{"compound": "Cu₂GaGe", "space_group": "P3̄m1", "method": "DFT-r2SCAN", "unit-cell volume (Z = 18) [Å³]": 1115}
{"compound": "TlSe-type TlInTe₂", "method": "DFT-PBEsol", "unit cell volume [Å³]": 502.0, "number of formula units Z": 4}
{"compound": "perovskite NaSbO₃", "method": "DFT-PBE", "volume of the conventional unit cell (Z = 4) [Å³]": 236.5, "volume per atom [Å³]": 11.82}
{"compound": "K₈Ti₉Te₁₈", "space_group": "Cm", "method": "r2SCAN+rVV10", "unit cell volume (70 atoms) [Å³]": 2107}
{"compound": "Y₃AgZn₂", "space_group": "P4/mmm", "method": "r2SCAN+rVV10", "unit cell volume [Å³]": 136.5, "number of atoms in the cell": 6}
{"compound": "KFeGe₂O₆", "space_group": "C2/c", "method": "r2SCAN+U", "unit cell volume [Å³]": 502.0, "number of formula units Z": 4}
{"compound": "CsAgO", "space_group": "I4/mmm", "method": "PET-OMAD-S (machine-learned potential)", "unit cell volume [Å³]": 627.2, "number of formula units Z": 8, "volume per atom [Å³]": 26.14}
{"compound": "MgAg₅Au₅", "space_group": "P1̄", "method": "DFT-r2SCAN", "volume of the conventional unit cell (11 atoms) [Å³]": 200.4, "volume per atom [Å³]": 18.22}
{"compound": "Ba₂VInAl₂S₈", "space_group": "P4̄2m", "method": "DFT-r2SCAN", "unit cell volume [Å³]": 379.8, "number of formula units Z": 1}
{"compound": "Zr₂CuZn₆", "space_group": "P3̄m1", "method": "DFT-r2SCAN", "unit cell volume [Å³]": 140.8, "number of atoms in the cell": 9, "volume per atom [Å³]": 15.64}
{"compound": "La₅Ag₄Si", "space_group": "P4/mmm", "method": "DFT-r2SCAN", "unit cell volume [Å³]": 273.4, "number of formula units Z": 1}
{"compound": "ordered PbS₀.₅Se₀.₅", "space_group": "P1̄", "method": "PET-OMAD-S (machine-learned potential)", "unit cell volume (4 atoms) [Å³]": 108.2, "volume per atom [Å³]": 27.05}